Simulation summary

compound	symmetry	system	theory	result
La15YMg4	P4/mmm	-	r2SCAN	energy above the ground-state hull 35 meV per atom; cohesive energy per atom 3.52 eV atom⁻¹; DOS at E_F 1.14 per eV per atom; γ_band 53.6 mJ/(mol K²); density 5.42 g cm⁻³
NdZnPO	R-3m	-	r2SCAN	S_vib(50 K) 9.2 J/(mol K); S_vib(100 K) 32.8 J/(mol K); S_vib(200 K) 77.2 J/(mol K); S_vib(298 K) 110.4 J/(mol K); S_vib(600 K) 175.6 J/(mol K); S_vib(1000 K) 225.2 J/(mol K)
Ti2ZrVGe2	P-4m2	-	PBEsol+DMFT	Sommerfeld constant 18.456 mJ/(mol K²)
ReNiSn	#215	at 10 GPa	PBEsol+DMFT	Sommerfeld constant 8.691 mJ/(mol K²)
TaVAl	#74	-	PBEsol+DMFT at 600 K with a fixed double counting	proportion of states on the magnetic ions at the poorer edge of the DMFT band gap, defined as 0 if the gap is absent or set by a broad band 0.00 %; electronic heat capacity coefficient by DMFT 6.54 mJ/(mol K²)
NbZnIn2	#123	-	PBEsol+DMFT	Sommerfeld constant 7.496 mJ/(mol K²)
Sr2N	#166	-	r2SCAN+rVV10	C_V,m at 50 K 22.5 J/(mol K); C_V,m at 100 K 45.0 J/(mol K); C_V,m at 200 K 63.0 J/(mol K); C_V,m at 298 K 69.0 J/(mol K); C_V,m at 600 K 73.2 J/(mol K); C_V,m at 1000 K 74.1 J/(mol K)
K2Hg7	P-3m1	-	r2SCAN	energy above the ground-state hull 0.0 meV per atom; cohesive energy per atom 0.80 eV atom⁻¹; DOS at E_F 0.32 per eV per atom; γ_band 6.75 mJ/(mol K²); density 9.29 g cm⁻³; E_form (SOC) -0.254 eV atom⁻¹
Sc3Ir3Ge2Si	#189	-	r2SCAN	energy above the ground-state hull 0.0 meV per atom; cohesive energy per atom 6.22 eV atom⁻¹; DOS at E_F 0.25 per eV per atom; γ_band 5.31 mJ/(mol K²); density 10.17 g cm⁻³; E_form (SOC) -1.115 eV atom⁻¹
Sc3Hf4Zr2	#2	-	r2SCAN	energy above the ground-state hull 44 meV per atom; cohesive energy per atom 5.40 eV atom⁻¹; DOS at E_F 0.80 per eV per atom; γ_band 17.01 mJ/(mol K²); density 8.27 g cm⁻³; E_form (SOC) 0.031 eV atom⁻¹
LaY2GaN	#123	-	r2SCAN	energy above the ground-state hull 82 meV per atom; cohesive energy per atom 4.98 eV atom⁻¹; DOS at E_F 0.39 per eV per atom; γ_band 4.55 mJ/(mol K²); density 5.79 g cm⁻³
VFeRuSi	#216	-	r2SCAN	energy above the ground-state hull 38 meV per atom; cohesive energy per atom 5.54 eV atom⁻¹; DOS at E_F 0.50 per eV per atom; γ_band 4.72 mJ/(mol K²); density 8.04 g cm⁻³
BaCu3S3	#148	-	r2SCAN	energy above the ground-state hull 67 meV per atom; cohesive energy per atom 4.07 eV atom⁻¹; DOS at E_F 0.60 per eV per atom; γ_band 9.87 mJ/(mol K²); density 4.92 g cm⁻³
V5Mo4Fe	#123	-	r2SCAN	energy above the ground-state hull 17 meV per atom; cohesive energy per atom 5.16 eV atom⁻¹; DOS at E_F 0.55 per eV per atom; γ_band 13.0 mJ/(mol K²); density 8.23 g cm⁻³
Ni2GeO4	Fd-3m	-	r2SCAN+U	C_V,m at 50 K 10.5 J/(mol K); C_V,m at 100 K 44.1 J/(mol K); C_V,m at 200 K 99.4 J/(mol K); C_V,m at 298 K 129.5 J/(mol K); C_V,m at 600 K 160.3 J/(mol K); C_V,m at 1000 K 169.4 J/(mol K)
CaAu2Sn2	P4/nmm	-	r2SCAN	energy above the ground-state hull 38 meV per atom; cohesive energy per atom 3.59 eV atom⁻¹; DOS at E_F 0.33 per eV per atom; γ_band 3.85 mJ/(mol K²); density 9.20 g cm⁻³; E_form (SOC) -0.507 eV atom⁻¹